DFT results

BaAcMnO4 [I4mm] by HSE06 → calculated energy gap for one spin direction 4.51 eV
SrCu6Sn2 [P4/mmm] by r²SCAN → Cu 3d orbital occupancy per atom 9.8, band center ε_3d − EF of occupied Cu states -2.97 eV, Sn 5s orbital occupancy per atom 1.6, band center ε_5s − EF of occupied Sn states -7.70 eV, Sn 5p orbital occupancy per atom 3.5, band center ε_5p − EF of occupied Sn states -2.78 eV
CaPdZn6 [P4/mmm] by r2SCAN+rVV10+SOC → average volume per atom 17.7 Å³ per atom
VPt2SSe5 [P3m1] by HSE12 → highest spin moment of any atom 1.431 μ_B
BaLaCuSe2S [Cmcm], electrons by r2SCAN + SOC → maximum PF/τ at 300 K 3.5 ×10¹⁰ W/(m K² s), maximum PF/τ at 600 K 9.8 ×10¹⁰ W/(m K² s), maximum PF/τ at 900 K 18 ×10¹⁰ W/(m K² s)
Ho2Cr2C3 [C2/m] by r²SCAN (remark: 4f moments left out) → d ln M/d ln V 4.71, bulk modulus 160 GPa
antifluorite Rb2O by r2SCAN+rVV10 → shear modulus of elasticity 11.6 GPa, Young's modulus (Y) 30.8 GPa, Poisson's ratio 0.33, crystallographic density Dx 4.14 g/cm³, bulk modulus 30.2 GPa, A^U 3.5 [experiment: density = 4 g/cm³]
Ba2GeSe4 [Ama2], (001) in-plane biaxial strain of -0.8% by PBEsol → static dielectric constant 12.0
In5N3As2 [R3m] by rev-vdW-DF2 → mean density of states in a window of roughly ±0.2 eV centred on EF 0.162 states/eV per atom
C8H10BLiO10 [P-1] by r2SCAN+rVV10 → bulk modulus divided by modulus of rigidity 2.13, longitudinal speed of sound 3.50 km/s, vt 1.88 km/s, vm 2.10 km/s, θD 294 K, minimum lattice thermal conductivity κ_min 0.90 W/mK
HfTi6Sn [Amm2] by r²SCAN → average volume of hafnium atoms by Bader partitioning 22.6 Å3, average volume of titanium atoms by Bader partitioning 15.9 Å3, average volume of tin atoms by Bader partitioning 29.8 Å3
MnGa2F6 [C2/c] by r2SCAN+U → principal EFG component Vzz at the Mn site 1.81 ×10²¹ V/m², EFG asymmetry (Mn) 0.96, magnitude of e²qQ/h at the Mn site 14.5 MHz, max. NQR freq. (Mn) 3.85 MHz, principal EFG component Vzz at the Ga site -12.2 ×10²¹ V/m², EFG asymmetry (Ga) 0.22
NiMnF6 [R-3], Ni 2p core level, reference: NiAl, in space group 221 by r²SCAN → initial-state contribution to the core-level shift -1.04 eV
Zr5CSb3 [P63/mcm] by r²SCAN → electron–phonon coupling constant λ 0.70, Σλ_ν/λ for the three lowest phonon branches (ν = 1–3) 8 %, SC transition temperature (Tc) 4.9 K, superconducting critical temperature Tc (anisotropic calculation) 5.6 K, critical temperature Tc estimated with McMillan's equation 5.5 K, Allen–Dynes Tc 5.7 K
BeZnGe2As4 [I-42m], fluorine in an interstitial position by r2SCAN, against HSE06's band edges → donor ionization energy 0.24 eV, acceptor ionization energy ΔEA from the valence band edge 0.22 eV, depth of the defect's deepest level from the nearer band edge 0.22 eV
C13H15Fe2O6PS2 [P-1] by r2SCAN+rVV10 → ⟨q_Bader⟩(Fe) 0.74 e, ⟨q_Bader⟩(H) 0.06 e, ⟨q_Bader⟩(C) 0.28 e, ⟨q_Bader⟩(P) 1.92 e, ⟨q_Bader⟩(O) -1.21 e, ⟨q_Bader⟩(S) -0.32 e